First-principles data

MgBi₂F₁₂ (P1̄), two-dimensional structure, 2-layer slab | r2SCAN+D3(BJ) | cleavage energy: 0.3 J/m2